Calculated properties

crystal	symmetry	theory	result
cubic BaTiO3	Pm-3m	r²SCAN	unit-cell volume (5 atoms) 64.41 Å³
orthorhombic Hf$_4$N	Cmce, no. 64	PBEsol	unit-cell volume 360.6 Å³; number of atoms in the cell 20
orthorhombic Sr$_2$ZnO$_3$	Immm, no. 71	PBEsol	unit-cell volume 171.9 Å³; number of atoms in the cell 12; volume per atom 14.33 Å³
tetragonal WTiO$_4$	P$\bar{4}$2$_1$m, no. 113	PBEsol	unit-cell volume 129.9 Å³; number of formula units Z 2
monoclinic Hf$_3$Ti$_4$N$_7$	C2/m, no. 12	r²SCAN	unit-cell volume 293.9 Å³; number of atoms in the cell 28
tetragonal Na$_3$AuO$_2$	P4$_2$/mnm, no. 136	r²SCAN	unit-cell volume 425.5 Å³; number of formula units Z 4
corundum-type In2O3	R-3c	MACE-MPA-0 (machine-learned potential)	unit-cell volume (hexagonal axes) 397.1 Å³; number of formula units Z 6
Ti5As6	Cmc21	r²SCAN	unit-cell volume (44 atoms) 814.0 Å³; volume per atom 18.50 Å³
alpha-PbO2-type MgH$_2$	-	TM	unit-cell volume (12 atoms) 114.9 Å³
orthorhombic NiCoGeO$_4$	Imma, no. 74	r2SCAN+U	unit-cell volume 289.0 Å³; number of atoms in the cell 28
VWCoIr	Pmmm	r²SCAN	unit-cell volume (Z = 1) 53.40 Å³
tetragonal Mg$_{15}$CoO$_{16}$	P4/mmm, no. 123	r2SCAN+U	unit-cell volume (32 atoms) 298.2 Å³; volume per atom 9.320 Å³
monoclinic TaW$_5$	C2/m, no. 12	PBEsol	unit-cell volume 191.4 Å³; number of atoms in the cell 12
monoclinic Sn$_2$AuAg$_4$In$_5$	Cm, no. 8	PBE	unit-cell volume 556.8 Å³; number of formula units Z 2
monoclinic Nb$_2$Cr$_3$B$_4$	P2$_1$/c, no. 14	r²SCAN	unit-cell volume 178.9 Å³; number of formula units Z 2
tetragonal Ag$_2$LiSbTe$_4$	I$\bar{4}$2m, no. 121	HSEsol	unit-cell volume 513.3 Å³; number of formula units Z 2
ZrW2	Fd-3m	PET-MAD-S 1.6 (machine-learned potential)	unit-cell volume 446.9 Å³; number of formula units Z 8
orthorhombic Lu$_2$Br$_5$Cl	Pnc2, no. 30	r²SCAN	unit-cell volume 522.2 Å³; number of formula units Z 2
trigonal Cd$_2$HgS$_2$Te	P3m1, no. 156	PET-OMAD-S (machine-learned potential)	unit-cell volume (6 atoms) 166.8 Å³
rhombohedral SnCdZn$_5$O$_7$	R3m, no. 160	MACE-MPA-0 (machine-learned potential)	unit-cell volume (hexagonal axes) 575.8 Å³; number of formula units Z 3
monoclinic La$_2$NiSiN	P2$_1$/m, no. 11	r²SCAN	unit-cell volume (10 atoms) 206.0 Å³
Fe5Pd	P2/m	PBEsol	unit-cell volume (Z = 1) 71.77 Å³
triclinic Ac$_2$AsO$_2$	P$\bar{1}$, no. 2	r²SCAN	unit-cell volume (10 atoms) 227.7 Å³
orthorhombic SnSi$_7$	Pmm2, no. 25	PET-OMAD-S (machine-learned potential)	unit-cell volume 172.1 Å³; number of atoms in the cell 8
tetragonal intermetallic NpMgPd6	P4/mmm, No. 123	r²SCAN	unit-cell volume (8 atoms) 131.0 Å³
Pd2Si	P-62m	MACE-MPA-0 (machine-learned potential)	unit-cell volume 130.1 Å³; number of atoms in the cell 9
rhombohedral MgZr$_2$	R$\bar{3}$m, no. 166	rev-vdW-DF2	unit-cell volume (hexagonal axes) 207.2 Å³; number of formula units Z 3
hexagonal W$_4$IrC$_3$	P$\bar{6}$m2, no. 187	r²SCAN	unit-cell volume (Z = 1) 92.80 Å³; volume per atom 11.60 Å³
rhombohedral AuCd$_2$Ga	R3m, no. 160	PBEsol	unit-cell volume (hexagonal axes, Z = 3) 253.3 Å³; volume per atom 21.11 Å³
orthorhombic ErZrCo$_2$	Amm2, no. 38	MACE-MPA-0 (machine-learned potential)	unit-cell volume 142.9 Å³; number of formula units Z 2
cubic YFeF$_6$	Fm$\bar{3}$m, no. 225	r²SCAN	unit-cell volume 553.3 Å³; number of formula units Z 4
monoclinic LiMgZn$_3$P$_3$	Cm, no. 8	r2SCAN+rVV10	unit-cell volume (16 atoms) 278.6 Å³